{"formula": "hexagonal AgMg7", "sg": "P-6m2, #187", "xc": "r2SCAN", "unit cell volume (8 atoms) [Å³]": 169.0}
{"formula": "cubic SnFeMnTi", "sg": "F-43m, #216", "xc": "r2SCAN", "unit-cell volume (16 atoms) [Å³]": 249.9}